Computed values

NbRh₄Pt₄ (I4/mmm, No. 139) by r²SCAN → rigidity modulus 133 GPa, Young's modulus 345 GPa, Poisson ratio 0.29, density 16.1 g/cm³, bulk modulus (K) 275 GPa, A^U 0.34
HfTiZr₂O₂ (Pm, No. 6), Pm atomic arrangement with 46% mixed pairs by DFT-LDA → computed E_gap 0.0 eV
Cd2AsI (P-4m2) by r2SCAN+rVV10 with independent particles and HSE06's gap → difference in optical absorption threshold between polarizations 0.01 eV, ε_∞ (IPA) 6.99, maximum theoretical power conversion efficiency (PCE) of a solar absorber layer 500 nm thick 30.9 %, abs. coeff. (589 nm) 5.99 per μm
Ta₅Ni (C2/m, No. 12) by r²SCAN → product of resistivity and electron mean free path along the least favourable axis 16.5 ×10⁻¹⁶ Ω m²